Sc3SiN in P4/mbm was studied in r2SCAN+rVV10, where its formation energy per atom equals -1.30 eV/atom.